r2SCAN+rVV10 predicts that SrIrSb2 in Cmcm has an unscreened Drude plasma energy of 3.55 eV, a lowest bare plasma energy over all polarisations of 2.50 eV, a lowest bulk plasmon energy of 15.48 eV, a solar-weighted absorptance of an optically thick sample of 47 %, a T_vis of a 10 nm film of 34 % and an energy width ΔE of the hyperbolic window of 0.00 eV.